Simulation summary

## double perovskite calcium orthotellurate, Cl(O), 4e Wyckoff site, (x, y, z) = (0.26, 0.73, 0.43)
r2SCAN with HSE06 band edges results
emission FWHM at 300 K for hole capture in charge state 0: 0.79 eV

## Zr2Co2Au [#127]
DFT (r2SCAN) results
N_4d(E_F) of Zr in states/(eV·Zr atom): 0.78
N_3d(E_F) of Co in states/(eV·Co atom): 0.39
N_5d(E_F) of Au in states/(eV·Au atom): 0.077

## tetragonal lanthanum vanadate [#141], v(O)
the study of a defect in HSE06 (with r2SCAN's lattice and size correction) results
donor level below the CBM (HSE06): 0.99 eV

## strontium orthostannate (Sr2SnO4) [#138], (0 0 1) facet, terminated by 2 O, with 2 Sr beneath, from the bulk band edges
hybrid DFT (HSE06) results
conduction band minimum below the vacuum level: 0.75 eV

## beta-NaFeO2-type cadmium germanium nitride
r2SCANh results
atomic volume: 13.0 A^3/atom

## TiTaRh2 [#123]
DFT (r2SCAN) results
worst-axis ρ_0λ: 27.6 ×10⁻¹⁶ Ω m²

## La3Y3InGa2Ge3 [C2]
DFT-PBEsol results
polycrystalline P-wave velocity: 4.381 km/s
transverse sound velocity v_t of the polycrystalline aggregate: 2.523 km/s
Debye temperature derived from elastic moduli: 284.2 K

## RbNaVI6 [#149]
r2SCAN+U+rVV10 results
iodine electric field gradient (V_zz): 40.5 ×10²¹ V/m²
η of the EFG at I: 0.23
size of the I NMR quadrupolar coupling C_Q: 673 MHz
highest zero-field quadrupole resonance frequency of the I nuclei: 200 MHz

## wurtzite cadmium sulfide [#186]
hybrid DFT (HSE06) results
calculated direct band gap: 2.23 eV
calculated E_g^SOC: 2.22 eV
experiment: band gap = 2.4 eV (bulk), band gap = 2.42 eV (hexagonal)

## wurtz-kesterite Ag2CdSnS4
HSE06 + SOC results
Seebeck coefficient S (undoped, DOS scattering, 900 K): -872 μV/K

## SrRh2Ga2(1 0 0) slab [#129], 8.7-Å-thick slab
DFT (r2SCAN) results
average distance from each atom to its closest neighbor: 2.580 Å
vertical distance between the film's topmost and bottommost nuclei: 6.991 Å
minimum interatomic distance: 2.409 Å

## TiFe7 [Im-3m]
DFT (r2SCAN) results
minimum Fe–Fe interatomic distance: 2.50 Å
distance between the nearest titanium and iron atoms: 2.50 Å